formula & symmetry & functional & elastic constant (C44) [GPa] & elastic constant (C55) [GPa] & elastic constant (C66) [GPa] \\
\hline
V$_2$MnGe & Ama2 & DFT (r2SCAN) & 129 & 94.1 & 79.5 \\